r2SCAN shifted to the HSE06 gap gives Ge2 K3 O8 Pa1 (P-3m1) a refractive index at long wavelengths of 1.74, an electronic permittivity of 3.02, a refractive index at 589 nm of 1.76, a birefringence at long wavelengths of 0.040, a birefringence at 589 nm of 0.042 and a Abbe number of 40.

r2SCAN shifted to the HSE06 gap gives O13 S4 Sr1 (C2/c) a refractive index at long wavelengths of 1.61, an electronic permittivity of 2.60, a refractive index at 589 nm of 1.63, a birefringence at long wavelengths of 0.015, a birefringence at 589 nm of 0.016 and a Abbe number of 71.

r2SCAN shifted to the HSE06 gap predicts that Ac2 Ga1 O6 Sc1 (Fm-3m) has a refractive index at long wavelengths of 2.07, an electronic permittivity of 4.28, a refractive index at 589 nm of 2.10, a Abbe number of 44, an onset of direct absorption at 1 per μm of 6.10 eV and a calculated onset above band gap of 0.92 eV.

r2SCAN shifted to the HSE06 gap predicts that Ni1 S4 Ti1 V1 (Cm) has a refractive index at long wavelengths of 4.10, an electronic permittivity of 16.8, a refractive index at 589 nm of 3.70, a birefringence at long wavelengths of 0.494, a birefringence at 589 nm of 0.323 and an onset of direct absorption at 1 per μm of 1.06 eV.